Formula, Space group, Case, Functional, Remark, Result
"aluminum silicon oxynitride glass (Si/(Al+Si) = 0.43, N/(N+O) = 0.49)", -, -, r²SCAN+rVV10, a learned potential made the glass, phonon entropy at 300 K 1.42 k_B per atom; energy of zero-point motion 100 meV per atom
CoNiCuSi, #216, -, r2SCAN, -, E_hull 55 meV per atom; E_coh 4.75 eV per atom; total density of states (TDOS) at EF 0.29 per eV per atom; γ_band 2.72 mJ/(mol K²); mass per unit volume 8.07 g/cm^3
Ni2RhGa3, P4/mmm, -, r2SCAN, -, E_hull 41 meV per atom; E_coh 4.35 eV per atom; total density of states (TDOS) at EF 0.34 per eV per atom; γ_band 4.74 mJ/(mol K²); mass per unit volume 9.53 g/cm^3
BaScMg4, #216, -, r2SCAN, -, E_hull 102 meV per atom; E_coh 2.12 eV per atom; total density of states (TDOS) at EF 0.68 per eV per atom; γ_band 9.60 mJ/(mol K²); mass per unit volume 2.76 g/cm^3
Rh3Ga4, #166, -, r2SCAN, -, E_hull 33 meV per atom; E_coh 4.59 eV per atom; total density of states (TDOS) at EF 0.45 per eV per atom; γ_band 7.49 mJ/(mol K²); mass per unit volume 9.42 g/cm^3
Ir3Ni, #187, -, PBEsol+DMFT, -, electronic specific heat coefficient 16.332 mJ/(mol K²)
rock-salt YSe, Fm-3m, -, r2SCAN, -, isochoric molar heat capacity at 50 K 19.0 J/(mol K); isochoric molar heat capacity at 100 K 36.0 J/(mol K); isochoric molar heat capacity at 200 K 45.6 J/(mol K); isochoric molar heat capacity at 298 K 47.8 J/(mol K); isochoric molar heat capacity at 600 K 49.4 J/(mol K); isochoric molar heat capacity at 1000 K 49.8 J/(mol K)
Y5Ni2Al, I4/mcm, -, r2SCAN, -, E_hull 33 meV per atom; E_coh 4.49 eV per atom; total density of states (TDOS) at EF 0.91 per eV per atom; γ_band 17.04 mJ/(mol K²); mass per unit volume 5.06 g/cm^3
dimanganese nitride (Mn2N), #194, at 6 GPa, PBEsol+DMFT, -, electronic specific heat coefficient 9.012 mJ/(mol K²)
TiNiPdCu, #119, -, r2SCAN, -, E_hull 35 meV per atom; E_coh 4.74 eV per atom; total density of states (TDOS) at EF 0.43 per eV per atom; γ_band 4.08 mJ/(mol K²); mass per unit volume 8.86 g/cm^3
CoNi, #62, "(010) surface plane, 7.9 Å film", PBEsol+DMFT, -, electronic specific heat coefficient 56.70 mJ/(mol K²)
LaRhIr2B2, #65, -, r2SCAN, -, E_hull 44 meV per atom; E_coh 6.72 eV per atom; total density of states (TDOS) at EF 0.36 per eV per atom; γ_band 5.16 mJ/(mol K²); mass per unit volume 12.99 g/cm^3; formation energy with SOC -0.707 eV per atom